formula & space group & functional & remark & result \\
\hline
CaCu5-type lanthanum pentanickel & P6/mmm & PET-OMat-S (machine-learned potential) & - & unit cell volume (6 atoms) 85.21 Å³ \\
tetragonal AcFe$_{9}$Si$_{4}$ & I4/mcm & r²SCAN & - & cell volume 776.2 Å³; number of formula units Z 4; volume per atom 13.86 Å³ \\
tetragonal K$_{2}$CrH$_{5}$ & P4/mmm & PET-OMat-S (machine-learned potential) & not the ground state & unit cell volume 130.2 Å³; number of formula units Z 1; volume per atom 16.28 Å³ \\
cubic RuNiMgGa & F$\bar{4}$3m & HSE06 & - & unit cell volume 211.3 Å³; number of formula units Z 4 \\
Y10FeNiTe8 & P4/m & r²SCAN & - & unit cell volume (20 atoms) 572.2 Å³; volume per atom 28.61 Å³ \\
cubic Mg$_{2}$CrO$_{4}$ & Fd$\bar{3}$m & r²SCAN & - & unit cell volume (56 atoms) 569.0 Å³ \\
trigonal PbSn$_{2}$SSe$_{2}$ & P$\bar{3}$m1 & PBE & - & volume of the unit cell 169.0 Å³; number of atoms in the cell 6; volume per atom 28.17 Å³ \\
C5N4 & R3c & r²SCAN+D4 & - & cell volume (hexagonal axes) 751.7 Å³; number of atoms in the cell 54 \\
hexagonal Li$_{2}$TlMgSbSe$_{4}$ & P6$_{3}$mc & r²SCAN+rVV10 & - & unit cell volume 430.7 Å³; number of formula units Z 2 \\
rhombohedral ordered Mg$_{0.4}$Zn$_{0.6}$S & R3m & CHGNet 0.3.0 (machine-learned potential) & - & unit cell volume (hexagonal axes) 640.9 Å³; number of atoms in the cell 30 \\
orthorhombic Ca$_{2}$GeS$_{4}$ & Fddd & PBEsol & - & conventional cell volume (56 atoms) 1362 Å³; volume per atom 24.33 Å³ \\
Tl3InS4 & P-3m1 & r²SCAN+rVV10 & - & cell volume V (8 atoms) 193.6 Å³ \\